Calculated properties

Electron transport in Rb₂Se₂ (P6̄2m) was studied in HSE06 + SOC, where its peak relaxation-time-normalized power factor at 300 K with S at least 100 μV K⁻¹ in absolute value equals 9.5 ×10¹⁰ W/(m K² s).

IrFeSe₄ (P2₁/c) was studied in DFT (r2SCAN), where its maximum integrated spin magnetization within an atomic sphere equals 2.97 Bohr magnetons, its average spin splitting in the highest 1 eV of occupied states equals 0.080 eV, its mean spin splitting ⟨ΔEs⟩ of the empty bands (lowest 1 eV) equals 0.069 eV, its maximum spin polarisation of the current equals 11 % and its energy of the lowest competing magnetic order relative to the lowest altermagnetic order equals 8.9 meV per magnetic atom.

Within DFT (r2SCAN), Ir₄MnV₃ (Cmmm) is found to have a modulus of rigidity (G) of 125 GPa, an E-modulus of 323 GPa, a Poisson's ratio (μ) of 0.29, a crystal density of 14.8 g/cm³, an inverse volume compressibility of 255 GPa and a universal anisotropy of 0.81.

Within DFT (r2SCAN), UCsO₃F (P2₁/m) (at 300 K) is found to have a median group speed of heat-carrying modes in the direction of best heat conduction of 1.6 km/s and a κ-weighted median phonon lifetime for transport along the most conductive direction of 2.7 ps.